Calculated properties

* La3Ag4In2 (space group C2/m): r2SCAN meta-GGA elastic constant (C46) -9.1 GPa
* NbVO4 (space group P2_1/c): r²SCAN+U elastic constant (C44) 143 GPa, elastic constant (C55) 98.4 GPa, elastic constant (C66) 183 GPa, elastic constant (C15) 24.7 GPa, elastic constant (C25) -25.9 GPa, elastic constant (C35) 11.2 GPa
* MgAg2 (space group I4/mmm): r2SCAN meta-GGA elastic constant (C11) 82.6 GPa, elastic constant (C12) 81.7 GPa, elastic constant (C13) 73.3 GPa, elastic constant (C33) 102 GPa, elastic constant (C44) 49.2 GPa, elastic constant (C66) 61.7 GPa
* Ni4GeVO8 (space group I-4m2): r²SCAN+U elastic constant (C11) 321 GPa, elastic constant (C12) 138 GPa, elastic constant (C13) 150 GPa, elastic constant (C33) 312 GPa, elastic constant (C44) 86.5 GPa, elastic constant (C66) 55.7 GPa
* Pr2MgIrO6 (space group P21/c): r2SCAN meta-GGA elastic constant (C11) 246 GPa, elastic constant (C12) 163 GPa, elastic constant (C13) 114 GPa, elastic constant (C22) 209 GPa, elastic constant (C23) 107 GPa, elastic constant (C33) 297 GPa
* Y4Ru7Ge6 (space group Im-3m): r2SCAN meta-GGA elastic constant (C11) 250 GPa, elastic constant (C12) 105 GPa, elastic constant (C44) 93.3 GPa
* Zr2CO (space group R-3m): r2SCAN meta-GGA elastic constant (C11) 380 GPa, elastic constant (C12) 131 GPa, elastic constant (C13) 133 GPa, elastic constant (C33) 335 GPa, elastic constant (C44) 128 GPa, elastic constant (C14) 23.0 GPa
* Zr2AlAs (space group Amm2): r2SCAN meta-GGA elastic constant (C11) 204 GPa, elastic constant (C12) 114 GPa, elastic constant (C13) 64.4 GPa, elastic constant (C22) 192 GPa, elastic constant (C23) 58.7 GPa, elastic constant (C33) 280 GPa
* Sr2SnGeN (space group P21/m): r²SCAN+rVV10 elastic constant (C11) 118 GPa, elastic constant (C12) 20.3 GPa, elastic constant (C13) 26.2 GPa, elastic constant (C22) 114 GPa, elastic constant (C23) 25.5 GPa, elastic constant (C33) 76.0 GPa
* Ge2Sb2S5 (space group P-3m1): r²SCAN+rVV10 elastic constant (C11) 80.6 GPa, elastic constant (C12) 27.5 GPa, elastic constant (C13) 16.4 GPa, elastic constant (C33) 26.8 GPa, elastic constant (C44) 20.2 GPa, elastic constant (C14) -10.8 GPa
* SrNiPdGa5 (space group Imm2): r2SCAN meta-GGA elastic constant (C44) 40.9 GPa, elastic constant (C55) 35.9 GPa, elastic constant (C66) 54.8 GPa
* Ba2AgZnN (space group P2_1/m): r²SCAN+rVV10 elastic constant (C46) 2.9 GPa
* NaNdP4O12 (space group P2_1/c): r2SCAN meta-GGA elastic constant (C46) -2.5 GPa
* Ba3FeSn2O9 (space group P-3m1): r²SCAN+U elastic constant (C11) 276 GPa, elastic constant (C12) 93.2 GPa, elastic constant (C13) 81.9 GPa, elastic constant (C33) 278 GPa, elastic constant (C44) 71.5 GPa, elastic constant (C14) 17.6 GPa
* Sr6Sc2Al4O15 (space group C2): r2SCAN meta-GGA elastic constant (C11) 191 GPa, elastic constant (C12) 59.2 GPa, elastic constant (C13) 91.4 GPa, elastic constant (C22) 218 GPa, elastic constant (C23) 67.5 GPa, elastic constant (C33) 202 GPa
* AgCrTiS4 (space group P2/m): r2SCAN meta-GGA elastic constant (C46) -5.9 GPa
* Sc2TeO6 (space group P4_2/mnm): r2SCAN meta-GGA elastic constant (C11) 251 GPa, elastic constant (C12) 161 GPa, elastic constant (C13) 125 GPa, elastic constant (C33) 397 GPa, elastic constant (C44) 91.5 GPa, elastic constant (C66) 187 GPa
* Sr3In(BO3)3 (space group R-3): r2SCAN meta-GGA elastic constant (C15) 10.9 GPa
* BaCaCdSb2 (space group Cmc2_1): r²SCAN+rVV10 elastic constant (C44) 17.6 GPa, elastic constant (C55) 24.9 GPa, elastic constant (C66) 38.3 GPa
* LaMoON2 (space group P21/c): r2SCAN meta-GGA elastic constant (C44) 115 GPa, elastic constant (C55) 86.9 GPa, elastic constant (C66) 112 GPa, elastic constant (C15) -5.1 GPa, elastic constant (C25) -4.2 GPa, elastic constant (C35) -7.5 GPa
* Ca6Bi3O2 (space group I4/mmm): r²SCAN+rVV10 elastic constant (C11) 68.4 GPa, elastic constant (C12) 52.9 GPa, elastic constant (C13) 29.2 GPa, elastic constant (C33) 86.7 GPa, elastic constant (C44) 21.0 GPa, elastic constant (C66) 47.8 GPa
* ScZr4Pt5Sn5 (space group R3m): r2SCAN meta-GGA elastic constant (C11) 222 GPa, elastic constant (C12) 99.0 GPa, elastic constant (C13) 98.5 GPa, elastic constant (C33) 222 GPa, elastic constant (C44) 57.3 GPa, elastic constant (C14) -3.8 GPa
* La4Ag3In (space group R-3m): r2SCAN meta-GGA elastic constant (C11) 77.4 GPa, elastic constant (C12) 45.2 GPa, elastic constant (C13) 35.8 GPa, elastic constant (C33) 87.6 GPa, elastic constant (C44) 13.9 GPa, elastic constant (C14) -7.3 GPa
* Zr6RuIr (space group I4/mmm): r2SCAN meta-GGA elastic constant (C11) 193 GPa, elastic constant (C12) 108 GPa, elastic constant (C13) 92.0 GPa, elastic constant (C33) 160 GPa, elastic constant (C44) 68.3 GPa, elastic constant (C66) 47.9 GPa
* FeTiTaO6 (space group P4_2nm): r²SCAN+U elastic constant (C11) 288 GPa, elastic constant (C12) 193 GPa, elastic constant (C13) 160 GPa, elastic constant (C33) 467 GPa, elastic constant (C44) 113 GPa, elastic constant (C66) 203 GPa
* ordered IrGa0.75Al0.25 (space group P4/mmm): r2SCAN meta-GGA elastic constant (C11) 341 GPa, elastic constant (C12) 193 GPa, elastic constant (C13) 211 GPa, elastic constant (C33) 319 GPa, elastic constant (C44) 86.3 GPa, elastic constant (C66) 91.9 GPa
* YMgZn (space group Pnma): r2SCAN meta-GGA elastic constant (C44) 23.7 GPa, elastic constant (C55) 25.0 GPa, elastic constant (C66) 35.0 GPa
* ordered Cu3Sn0.5Si0.5 (space group Pmm2): r2SCAN meta-GGA elastic constant (C11) 241 GPa, elastic constant (C12) 118 GPa, elastic constant (C13) 106 GPa, elastic constant (C22) 160 GPa, elastic constant (C23) 113 GPa, elastic constant (C33) 196 GPa
* BaS3 (space group Aea2): r²SCAN+rVV10 elastic constant (C11) 46.6 GPa, elastic constant (C12) 29.7 GPa, elastic constant (C13) 15.7 GPa, elastic constant (C22) 57.8 GPa, elastic constant (C23) 26.8 GPa, elastic constant (C33) 46.1 GPa
* C13H12O2 (space group P-1): r²SCAN+rVV10 elastic constant (C11) 24.8 GPa, elastic constant (C12) 8.0 GPa, elastic constant (C13) 11.3 GPa, elastic constant (C22) 18.6 GPa, elastic constant (C23) 7.0 GPa, elastic constant (C33) 24.9 GPa
* RbCdBr3 (space group Pnma): r²SCAN+rVV10 elastic constant (C11) 28.4 GPa, elastic constant (C12) 17.2 GPa, elastic constant (C13) 17.0 GPa, elastic constant (C22) 39.2 GPa, elastic constant (C23) 16.1 GPa, elastic constant (C33) 34.7 GPa
* Ba3Pd4Ag2 (space group C2/m): r2SCAN meta-GGA elastic constant (C46) 6.0 GPa